Ca10(PO4)6S in P-3; r2SCAN; energy above the hull (EAH): 0.0 meV atom⁻¹; atomization energy per atom: 5.86 eV/atom; crystal density: 3.15 g/cm3
NaLiCdBr4 in Imma; r2SCAN+rVV10; energy above the hull (EAH): 22 meV atom⁻¹; atomization energy per atom: 2.87 eV/atom; crystal density: 4.05 g/cm3
FrTlS4 in P1; r2SCAN+rVV10; energy above the hull (EAH): 37 meV atom⁻¹; crystal density: 5.02 g/cm3; formation energy with SOC: -0.488 eV/atom
PdGaF5 in Immm; r2SCAN; energy above the hull (EAH): 54 meV atom⁻¹; atomization energy per atom: 3.83 eV/atom; crystal density: 4.78 g/cm3
C18H15ClN2O2S in P-1; r2SCAN+rVV10; energy above the hull (EAH): 258 meV atom⁻¹; atomization energy per atom: 5.06 eV/atom; crystal density: 1.47 g/cm3
K2CuH2F8 in P21/c; r2SCAN; energy above the hull (EAH): 0.0 meV atom⁻¹; atomization energy per atom: 3.38 eV/atom; crystal density: 2.84 g/cm3
C10H10Cu3N4O12 in P21/c; r2SCAN+rVV10; energy above the hull (EAH): 156 meV atom⁻¹; atomization energy per atom: 4.93 eV/atom; crystal density: 2.67 g/cm3
K2CaCeTe4 in P2/m; r2SCAN+rVV10; energy above the hull (EAH): 34 meV atom⁻¹; atomization energy per atom: 3.84 eV/atom; crystal density: 4.41 g/cm3; formation energy with SOC: -1.536 eV/atom
Tl2AgScCl6 in I4/m; r2SCAN+rVV10; energy above the hull (EAH): 1 meV atom⁻¹; atomization energy per atom: 3.65 eV/atom; crystal density: 4.93 g/cm3; formation energy with SOC: -1.615 eV/atom
RbCdInI4 in P21/m; r2SCAN+rVV10; energy above the hull (EAH): 37 meV atom⁻¹; atomization energy per atom: 2.44 eV/atom; crystal density: 4.64 g/cm3; formation energy with SOC: -0.903 eV/atom
La5O2NS4 in C2/m; r2SCAN; energy above the hull (EAH): 3 meV atom⁻¹; atomization energy per atom: 6.30 eV/atom; crystal density: 5.41 g/cm3
Ni(NO3)2 in R-3; r2SCAN+U; energy above the hull (EAH): 0.0 meV atom⁻¹; crystal density: 3.08 g/cm3
AgBS2O8 in P4/ncc; r2SCAN; energy above the hull (EAH): 0.0 meV atom⁻¹; atomization energy per atom: 4.59 eV/atom; crystal density: 3.75 g/cm3
Y2AlF9 in P-3m1; r2SCAN; energy above the hull (EAH): 73 meV atom⁻¹; atomization energy per atom: 5.85 eV/atom; crystal density: 3.03 g/cm3
ilmenite-type TiSnO3; r2SCAN+rVV10; energy above the hull (EAH): 27 meV atom⁻¹; atomization energy per atom: 5.97 eV/atom; crystal density: 4.69 g/cm3; formation energy with SOC: -2.582 eV/atom
infinite-layer CaCuO2; r2SCAN; energy above the hull (EAH): 8 meV atom⁻¹; atomization energy per atom: 4.92 eV/atom; crystal density: 4.84 g/cm3